DFT results

| formula | symmetry | theory | K$_{0}$ [GPa] |
|---|---|---|---|
| monoclinic CuTiTeO$_{6}$ | C2/c, No. 15 | r²SCAN | 90 |
| alpha-oxalic acid | - | r2SCAN+rVV10 | 24 |
| tetragonal MgZn$_{4}$Se$_{5}$ | I$\bar{4}$, No. 82 | PBEsol | 61 |
| cubic YLaIrZn | F$\bar{4}$3m, No. 216 | MACE-MPA-0 (machine-learned potential) | 84 |